Simulation summary

Compound  Space group  Functional  Remark  Result
Cs2ErInBr6 (cesium erbium indium bromide)  P21/c  HSEsol  -  unit cell volume (20 atoms) 776.4 Å³
Li2CrI4 (lithium chromium iodide)  C2/m  r²SCAN+rVV10  -  unit cell volume 413.4 Å³; number of atoms in the cell 14
Na2CaSiSe4  I-42m  DFT (r2SCAN)  -  unit cell volume 385.0 Å³; number of formula units Z 2
C24H20O4  P21/c  r²SCAN+D3(BJ)  -  unit cell volume 867.8 Å³; number of atoms in the cell 96; volume per atom 9.040 Å³
KBa2CrO4(PO4)  R3m  hybrid DFT (HSE06)  -  unit cell volume (hexagonal axes, Z = 3) 594.0 Å³; volume per atom 15.23 Å³
LaOBr  P4/nmm  vdW-DF-cx  -  unit cell volume (6 atoms) 124.5 Å³
La-Cu-Zn-Ga compound LaCuZnGa2  I-4m2  OFR2  -  unit cell volume (10 atoms) 183.9 Å³
TiSe2 (titanium selenide)  Pbcn  DFT-LDA  -  unit cell volume 245.3 Å³; number of formula units Z 4
Al2Ti2O7  Fd-3m  rigid-ion Morse (force field)  -  unit cell volume 880.7 Å³; number of atoms in the cell 88
TiVN (titanium vanadium nitride)  P21/c  DFT (PBEsol)  -  unit cell volume 131.7 Å³; number of atoms in the cell 12; volume per atom 10.97 Å³
TiO2 (titanium oxide)  Fd-3m  Buckingham (force field)  -  unit cell volume 611.8 Å³; number of formula units Z 8
Tl2Te3 (thallium telluride)  C2/c  DFT (r2SCAN)  -  unit cell volume 695.6 Å³; number of formula units Z 4
PtCd2  Fm-3m  SOGGA  -  unit cell volume 251.9 Å³; number of atoms in the cell 12
Rb2ZnCuCl6 (rubidium zinc copper chloride)  P-3m1  DFT (r2SCAN)  -  unit cell volume (10 atoms) 252.3 Å³
Li4ScTi3O8 (lithium scandium titanium oxide)  P-4m2  DFT (r2SCAN)  -  unit cell volume 145.0 Å³; number of atoms in the cell 16
SnSi4C2Ge3  Imm2  hybrid DFT (HSE06)  -  unit cell volume 344.8 Å³; number of formula units Z 2
GdCo2B2 (gadolinium cobalt boride)  I4/mmm  PET-OMat-S (machine-learned potential)  -  unit cell volume (10 atoms) 121.2 Å³
K2NaH3 (potassium sodium hydride)  P-3m1  r²SCAN+rVV10  -  unit cell volume (6 atoms) 114.8 Å³
Co2WSi3 (cobalt tungsten silicide)  P-4m2  PET-OMat-S (machine-learned potential)  -  unit cell volume (Z = 1) 82.01 Å³
orthorhombic ZnSnN2  Pna21  r²SCANh  -  unit cell volume 213.9 Å³; number of formula units Z 4
Cs2V2Br5Cl  Amm2  PET-OMat-S (machine-learned potential)  not the ground state  unit cell volume 672.2 Å³; number of formula units Z 2
NbW2MoB4 (niobium tungsten molybdenum boride)  Amm2  DFT (r2SCAN)  -  unit cell volume 169.1 Å³; number of formula units Z 2
Rb2In2(Te4O10)(TeO3)2  P-1  revTPSS  -  unit cell volume 464.9 Å³; number of atoms in the cell 26; volume per atom 17.88 Å³
ferroelectric LiTaO3  -  DFT (r2SCAN)  -  unit cell volume (hexagonal axes, 30 atoms) 315.4 Å³; volume per atom 10.51 Å³